Calculated properties

r2SCAN predicts that the Ba2LaO6Ta(001) surface (P2_1/c) (top layer 2 O, then LaTa, from the bulk band edges) has a VBM depth below vacuum of 5.27 eV.
r2SCAN+rVV10 gives H2O4Pu (C2/m) a total magnetic moment per atom of 0.00 Bohr magnetons per atom.
r2SCAN gives Al9Cu4La11 (Cmmm) a N(E_F) of 0.60 per eV per atom.
r2SCAN with HSE06 band edges predicts that a hafnium antisite on the barium site in Ba3Hf2O7 (I4/mmm) (at (0, 0, 0.19), Wyckoff 4e, for the growth condition that minimizes the defect's E_f) (remark: further charges may be stable) has a formation energy at the VBM for charge state +2 of -4.44 eV and a formation energy at the VBM for charge state 0 of 4.39 eV.
r2SCAN gives CuZn4Al (Fmmm) an unscreened plasma energy of the conduction electrons of 6.27 eV, a lowest unscreened intraband plasma energy over electric-field directions of 5.74 eV, a lowest plasmon frequency of 12.74 eV, a −ε_1/ε_2 at 633 nm of 0.61, an opaque-surface solar absorptance α_sol of 24 % and a T_vis of a 10 nm film of 11 %.
r2SCAN predicts that AuCu3-type LaTl3 has a superconducting gap parameter Δ of 0.19 meV, a superconducting gap spread of 20 %, a London penetration depth λ_L of 44 nm, a coherence length of 540 nm, a phonon-enhanced Sommerfeld coefficient of 8.4 mJ/(K² mol of formula units) and a sum of the spin-up and spin-down DOS at the Fermi energy of 0.55 per eV per atom.
r2SCAN+rVV10 predicts that ordered Ba3As0.5P1.5 (R3) (absolute temperature 300 K) has a frequency at which the normalised accumulated lattice thermal conductivity reaches 50% of 25 cm-1 and a frequency at which the normalised accumulated lattice thermal conductivity reaches 90% of 88 cm-1.
MS-B86bl predicts that Sr2Ca2Ru4SiGe3 (I4mm) has an electronic DOS in a window of about ±0.4 eV centered on the Fermi energy of 0.409 states/eV per atom.
HSE06 predicts that the (110) surface of CuAlSeS (Cc) (ending in Cu over Se, from the bulk band edges) has a VBM depth below vacuum of 5.89 eV.
r2SCAN predicts that Ga2SSe2 (Cc) (absolute temperature 300 K) has a median MFP of heat-carrying phonons of 88 nm, a median velocity of the phonons responsible for heat conduction of 2.0 km s⁻¹ and a median relaxation time of heat-carrying phonons of 42 ps.
HSE06 gives the half-Heusler RhScTe(111) surface (top layer Te, then Rh, from the bulk band edges) a VBM depth below vacuum of 5.13 eV.
r2SCAN predicts that PtZn2 (Pnma) has a Fermi-level density of states g(E_F) in the presence of SOC of 0.23 per eV per atom and a cohesive energy E_c including the spin-orbit interaction of 3.17 eV atom⁻¹.
r2SCAN+rVV10 predicts that Cl18Nb6RbY (R3) has a mean atoms-in-molecules (AIM) charge on Rb of 0.89 e, a mean atoms-in-molecules (AIM) charge on Y of 2.19 e, a mean atoms-in-molecules (AIM) charge on Nb of 1.39 e and a mean atoms-in-molecules (AIM) charge on Cl of -0.63 e.
r2SCAN predicts that Co6La12Pb (Im-3) has a mean atomic volume of 28.1 Å^3/atom.
r2SCAN+DMFT at 600 K with a fixed double counting gives Dy3Co6Sn5 (Immm) (remark: 4f levels left out) a relative DMFT spectral weight of the magnetic ions at the poorer gap edge (taken as 0 for no gap or a gap set by a wide band) of 0.00 %.
r2SCAN gives CdSiAsP (Cc) a max. polar LO freq. of 490 cm-1.
HSE06 gives CdI2-type VCl2 (P-3m1) a theoretical lowest direct bandgap of 4.35 eV.
r2SCAN gives Ag3Ga3Zn2 (P-1) an Ag 4d electron count per atom (filled states) of 9.8, an occupied Ag 4d band centre relative to E_F of -5.38 eV, a Zn 3d electron count per atom (filled states) of 10, an occupied Zn 3d band centre relative to E_F of -7.83 eV, a Ga 4s electron count per atom (filled states) of 1.4 and an occupied Ga 4s band centre relative to E_F of -6.24 eV.
r2SCAN gives MnVZr (Amm2) a mean atoms-in-molecules (AIM) charge on Zr of 1.10 e, a mean atoms-in-molecules (AIM) charge on V of -0.23 e and a mean atoms-in-molecules (AIM) charge on Mn of -0.87 e.
r2SCAN+U predicts that F6RhTi (P-1) has a C24 of -14.4 GPa, a C25 of 11.4 GPa, a C26 of -2.6 GPa, a C34 of 10.7 GPa, a C35 of -7.2 GPa and a C36 of -4.6 GPa.
r2SCAN with HSE06 band edges predicts that a fluorine dopant on a selenium site in ordered CuInSe0.5S1.5 (C2) (growth conditions giving the lowest defect formation energy) (remark: further charges may be stable) has a formation energy at the VBM for charge state +1 of 0.35 eV and a formation energy at the VBM for charge state -1 of 2.42 eV.
r2SCAN+D3(BJ)-ATM predicts that Zn7Se6Te (Imm2) has an electron effective mass of 0.12 m_0.
AM05 predicts that IrTi3 (Immm) has an electronic DOS in a window of about ±0.2 eV centered on the Fermi energy of 1.085 states/eV per atom and an average electron speed at the Fermi level of 2.674 10⁵ m/s.
r2SCAN gives ordered LaNiSb0.5P0.5 (P-6m2) a principal EFG component V_zz at the La site of -3.19 ×10²¹ V/m², an EFG asymmetry parameter η at the La site of 0.00, an absolute value of the nuclear quadrupole coupling constant of lanthanum of 15.9 MHz, a max. NQR freq. (La) of 3.41 MHz, a principal EFG component V_zz at the Sb site of 1.06 ×10²¹ V/m² and an EFG asymmetry parameter η at the Sb site of 0.00.
r2SCAN gives Ba5In2Al2IrO13Cl (P63/mmc) a Cl 3p electron count per atom (filled states) of 5.7 and a chlorine 3p band centre (filled states only, valence band top at zero) of -2.78 eV.
r2SCAN+rVV10 gives CuIn5S4Se4 (P-42m) (remark: without LO-TO splitting) a highest phonon wavenumber at q = 0 (without LO–TO splitting) of 359 cm-1.
MACE-MPA-0 (machine-learned potential) gives BHf4N4Ti (I4/m) a G_Hill of 161.1 GPa, a Hill-averaged Young's modulus of 401.4 GPa, a stiffness matrix element C11 of 486.6 GPa, a stiffness matrix element C12 of 146.7 GPa, a stiffness matrix element C13 of 139.3 GPa and a stiffness matrix element C33 of 546.5 GPa.
HSE06 gives Ag2PbSnTe4 (Fmm2) a theoretical E_g^dir of 1.536 eV and a directional harmonic mean hole mass ⟨1/m_h*⟩⁻¹ of 0.452 m_0.
r2SCAN gives Ag2AlSbS4 (P1) (remark: signs depend on the cell's orientation) an EO coefficient r52 of -5.84 pm/V, an EO coefficient r63 of -5.39 pm/V, an EO coefficient r11 of -5.29 pm/V, an EO coefficient r62 of -4.86 pm/V, an EO coefficient r53 of -4.44 pm/V and an EO coefficient r23 of -3.76 pm/V.
HSE06 predicts that Li on Zn's site in Zn4Te3Se (P-43m) has a (0/-1) acceptor level above the valence band of 0.08 eV and a (0/-1) acceptor level below the conduction band of 2.00 eV.
r2SCAN predicts that OPdZr3 (Cmcm) has a bulk modulus B_0 of 160 GPa.
r2SCAN with HSE06 band edges predicts that a tin dopant on an indium site in InS2Sc (R-3m) has a (+1/-3) transition level above the valence band of 0.55 eV and a (+1/-3) transition level below the conduction band of 0.28 eV.